First-principles data

With PBEsol, we obtain for NaSbTe₂ [R-3m] a unit cell volume (hexagonal axes, Z = 3) of 371.2 Å³.
With PBE+D3(BJ), we obtain for WS₃ [P4/nmm] a unit cell volume of 227.1 Å³ and a number of atoms in the cell of 8.
Calculations on Hf3TiRh4Si4 [Pm] with HSE06 yield a unit cell volume of 183.0 Å³ and a number of atoms in the cell of 12.
Calculations on WMoTi₄C₄ [Pm] with SevenNet-l3i5 (machine-learned potential) yield a unit cell volume of 119.8 Å³, a number of formula units Z of 1 and a volume per atom of 11.98 Å³.
Calculations on tetragonal InAgS₂ with r²SCANh yield a unit cell volume of 393.0 Å³, a number of atoms in the cell of 16 and a volume per atom of 24.56 Å³.
With PBEsol+D3(BJ)-ATM, we obtain for In₃AlO₄ [Amm2] a unit cell volume of 262.8 Å³ and a number of formula units Z of 2.
With MACE-MPA-0 (machine-learned potential), we obtain for TiWNb₂O₈ [Pm] a unit cell volume (12 atoms) of 143.9 Å³.
With r²SCAN+U+rVV10, we obtain for C2H9MnNO7P2 [Cc] a unit cell volume of 754.2 Å³ and a number of formula units Z of 4.
With LDA, we obtain for half-Heusler PtLuSb a unit cell volume (Z = 4) of 260.8 Å³.
Calculations on AlZn₃ [R-3m] with SevenNet-0 (machine-learned potential) yield a unit cell volume (hexagonal axes) of 184.9 Å³ and a number of formula units Z of 3.
Calculations on ScFeAl [Amm2] with r²SCAN yield a unit cell volume of 389.0 Å³ and a number of atoms in the cell of 24.
With MACE-MPA-0 (machine-learned potential), we obtain for WCrGe2Si2 [Amm2] a unit cell volume of 166.3 Å³ and a number of formula units Z of 2.
Calculations on CsCl-type TlI [Pm-3m] with revTPSS yield a unit cell volume of 74.02 Å³ and a number of formula units Z of 1.
With PET-OMat-S (machine-learned potential), we obtain for Na₆CTe [P-6m2] a unit cell volume of 208.0 Å³, a number of formula units Z of 1 and a volume per atom of 25.99 Å³.
Calculations on CdSiAs₂ [Amm2] with PET-OMat-S (machine-learned potential) yield a unit cell volume of 822.3 Å³ and a number of formula units Z of 8.
With TM, we obtain for ZrKCl₃ [P6₃/mmc] a unit cell volume (Z = 2) of 254.9 Å³ and a volume per atom of 25.49 Å³.